First-principles data

crystal, symmetry, functional, result
TiSnGe2O8, Cmmm, SevenNet-0 (machine-learned potential), volume of the unit cell 256.1 Å³; number of formula units Z 2
BeCsNbO4, F-43m, r2SCAN+rVV10, cell volume (28 atoms) 511.8 Å³
La3Cu7Pd2, R-3m, HSE06, cell volume (hexagonal axes) 645.3 Å³; number of formula units Z 3
NaCl-type CSc, -, PBE, volume of the unit cell (Z = 4) 102.6 Å³; volume per atom 12.83 Å³